compound, symmetry, system, theory, remark, result
Pb6LaO7Cl, "C2/m, monoclinic", -, r2SCAN+rVV10, -, principal EFG component V_zz at the La site 5.68 ×10²¹ V/m²; asymmetry parameter η of the La EFG tensor 0.35; magnitude of e²qQ/h at the La site 28.3 MHz; highest-frequency La NQR line 5.99 MHz; principal EFG component V_zz at the Cl site -0.51 ×10²¹ V/m²; asymmetry parameter η of the Cl EFG tensor 0.81
Cs4AgCu(HF2)F7, Pmmm, -, r2SCAN+U+rVV10, not an altermagnet, maximum spin polarization of the current over all directions 0.00 %; largest altermagnetic splitting between spin-up and spin-down bands 0.00 eV; average altermagnetic (AM) splitting of opposite-spin bands 0.000 eV
Na6AgBr8, "Fm-3m, cubic", -, r2SCAN+rVV10, -, volume-normalized absorption cross section of a small nanosphere in water (400–700 nm) 4.5 μm²/μm³; volume-normalized absorption cross section of a small nanosphere in water (700–1350 nm) 4.5 μm²/μm³
MnNi4Ga3, R-3m, (0001) surface, r2SCAN, -, surface energy γ 1.53 J m⁻²
MgCu2-type SrAl2, -, -, r2SCAN, -, total magnetic moment per atom 0.00 μ_B/atom
defect chalcopyrite zinc thiogallate, -, self-localized hole, r2SCAN, -, self-trapping energy 0.10 eV; trap level above the valence band edge 0.71 eV; lattice distortion energy 0.61 eV
Ba4GeSiS8, Pmc21, -, HSE06, -, calculated bandgap energy 3.57 eV
AgGa2PSe2, I-4m2, -, PET-OMat-S (machine-learned potential), -, formation energy -0.42 eV per atom
In2MoO6, "P42/mnm, tetragonal", Mo(In) center, HSE06, -, (+2/+3) charge transition level above the VBM 1.96 eV; (+2/+3) charge transition level below the CBM 0.35 eV
Ca2CeS4, Pbam, -, r2SCAN, -, calculated direct gap E_g^dir 1.30 eV
Sc2RuCu, Fm-3m, -, HSE06, -, calculated bandgap energy 0.00 eV
ordered GeSe0.5S1.5, "Cm, monoclinic", -, r2SCAN and r2SCAN+rVV10, -, refractive index for light polarized at θ = 57° from z and φ = 180° from x 1.952; refractive index for light polarized at θ = 33° from z and φ = 0° from x 2.073; refractive index n_b (E ∥ b) 2.485